DFT results

rhombohedral Sc$_2$In$_2$S (space group R$\bar{3}$m) | DFT (r2SCAN) | line resistivity at 8 nm linewidth and 300 K (square cross-section, r2SCAN with any spin-orbit coupling correction) 71.9 μΩ·cm | r2SCAN Drude scattering time τ of electrons at room temperature, including any SOC correction 3.7 fs | phonon contribution to the resistivity at 77 K from Ziman's formula with the r2SCAN functional and any spin-orbit coupling (SOC) correction 15.54 μΩ·cm | Drude plasma energy at the r2SCAN level, with any correction for the spin-orbit interaction 4.46 eV | temperature coefficient of resistivity (TCR) due to electron-phonon scattering at room temperature 0.340 % per K | r2SCAN electrical resistivity anisotropy ratio (max/min, including any SOC correction) 1.56
Th3P4-type La$_3$S$_4$ | DFT (r2SCAN) | line resistivity at 8 nm linewidth and 300 K (square cross-section, r2SCAN with any spin-orbit coupling correction) 381.2 μΩ·cm | r2SCAN Drude scattering time τ of electrons at room temperature, including any SOC correction 3.1 fs | phonon contribution to the resistivity at 77 K from Ziman's formula with the r2SCAN functional and any spin-orbit coupling (SOC) correction 67.15 μΩ·cm | Drude plasma energy at the r2SCAN level, with any correction for the spin-orbit interaction 2.11 eV | relative increase in electron-phonon resistivity with temperature at room temperature in r²SCAN (spin-orbit correction included, if any) 0.352 % per K | r2SCAN electrical resistivity anisotropy ratio (max/min, including any SOC correction) 1.00
MoN (space group P-6m2), spin-orbit: if heavy | DFT (r2SCAN) | line resistivity at 8 nm linewidth and 300 K (square cross-section, r2SCAN with any spin-orbit coupling correction) 22.2 μΩ·cm
Zr2CS MAX phase (space group P63/mmc) | DFT (r2SCAN) | line resistivity at 8 nm linewidth and 300 K (square cross-section, r2SCAN with any spin-orbit coupling correction) 37.5 μΩ·cm | r2SCAN Drude scattering time τ of electrons at room temperature, including any SOC correction 28.5 fs | phonon contribution to the resistivity at 77 K from Ziman's formula with the r2SCAN functional and any spin-orbit coupling (SOC) correction 1.32 μΩ·cm | Drude plasma energy at the r2SCAN level, with any correction for the spin-orbit interaction 3.27 eV | relative increase in electron-phonon resistivity with temperature at room temperature in r²SCAN (spin-orbit correction included, if any) 0.435 % per K | r2SCAN electrical resistivity anisotropy ratio (max/min, including any SOC correction) 2.02